1. IrPS (P2_13): GGA-PBEsol conventional cell volume 178.6 Å³, number of atoms in the cell 12, volume per atom 14.89 Å³
2. Na4UO5 (I4/m): r2SCAN+D4 cell volume V 257.0 Å³, number of atoms in the cell 20, volume per atom 12.85 Å³
3. W6O15N (P2/m): r²SCAN conventional cell volume 587.8 Å³, number of formula units Z 2
4. ZrTe2 (P-3m1): DFT-LDA unit-cell volume (3 atoms) 85.59 Å³
5. Ba2La2ZnW2O12 (R-3): GGA-PBEsol conventional cell volume (hexagonal axes, Z = 3) 758.6 Å³, volume per atom 13.31 Å³
6. rock salt MgSe (Fm-3m): GGA-PBEsol cell volume (8 atoms) 161.7 Å³, volume per atom 20.21 Å³
7. ScNiAlN (P4/nmm): r2SCAN+rVV10 unit cell volume (Z = 2) 101.7 Å³, volume per atom 12.72 Å³
8. Ba6HfTiO10 (I-42m): SevenNet-0 (machine-learned potential) cell volume V 680.3 Å³, number of atoms in the cell 36
9. Zr4SnC2Sb (P-6m2): PET-OMat-S (machine-learned potential) cell volume (Z = 1) 145.1 Å³, volume per atom 18.14 Å³
10. Al4O3 (P2_1/m): DFT-LDA cell volume (Z = 2) 166.8 Å³
11. SrCu4As2 (R-3m): r²SCAN volume of the conventional unit cell (hexagonal axes, 21 atoms) 353.4 Å³
12. ordered PtGe0.5Si0.5 (Pmc2_1): MACE-MPA-0 (machine-learned potential) unit cell volume (8 atoms) 127.7 Å³
13. WMo3 (P2/m): EAM (force field) volume of the unit cell 63.00 Å³, number of formula units Z 1
14. CuTlSi2P4 (I-4): HSE unit cell volume (Z = 2) 317.3 Å³, volume per atom 19.83 Å³
15. SiS2 (P63mc): vdW-DF-cx volume of the unit cell (Z = 2) 108.6 Å³
16. SiCl4 (I-42m): HSE06+D3 cell volume V 316.0 Å³, number of atoms in the cell 10
17. KCoF3 (P4/mmm): AM05 unit cell volume (Z = 1) 66.84 Å³, volume per atom 13.37 Å³
18. Cs2TlTaSe4 (I-42m): r2SCAN+rVV10 conventional cell volume 578.7 Å³, number of atoms in the cell 16
19. Ti6ZrMoC4 (R3m): GGA-PBEsol unit cell volume (hexagonal axes) 476.9 Å³, number of atoms in the cell 36
20. Al2BP3O12 (P1): r²SCAN volume of the unit cell (18 atoms) 237.1 Å³
21. SnZrSSe3 (P21/m): HSE06+D3 conventional cell volume (Z = 2) 307.9 Å³
22. Cs2NaScCl6 double perovskite (Fm-3m): mBEEF unit-cell volume (40 atoms) 1197 Å³
23. MgCdS2 (R3m): PET-MAD-S 1.6 (machine-learned potential) cell volume V (hexagonal axes) 287.9 Å³, number of formula units Z 3
24. Cs3FeF6 (Fm-3m): SevenNet-0 (machine-learned potential) unit cell volume (Z = 4) 890.3 Å³, volume per atom 22.26 Å³
25. HgW6O18 (P6): r²SCAN conventional cell volume 344.8 Å³, number of formula units Z 1
26. L10 VIr (P4/mmm): PET-OMat-S (machine-learned potential) conventional cell volume (2 atoms) 27.81 Å³
27. Ga3AlP2Sb2 (Amm2): GGA-PBE volume of the conventional unit cell 402.5 Å³, number of atoms in the cell 16
28. Cs3KAg2As2 (Pm): GGA-PBE cell volume V 294.9 Å³, number of formula units Z 1
29. NaLiZnS2 (P3m1): r2SCAN+rVV10 volume of the conventional unit cell (Z = 1) 89.55 Å³
30. Ba3Sc2Bi4 (C2/m): SevenNet-l3i5 (machine-learned potential) unit cell volume 683.1 Å³, number of atoms in the cell 18
31. beta-Zr2N2S: PET-MAD-S 1.6 (machine-learned potential) unit cell volume 146.0 Å³, number of atoms in the cell 10
32. SiGe (R3m): GGA-PBE conventional cell volume (hexagonal axes, 24 atoms) 530.6 Å³